Task: estimate the r²SCAN+rVV10 result for LiHg2In (P4/mmm).
Answer: magnetic moment per atom 0.00 μB/atom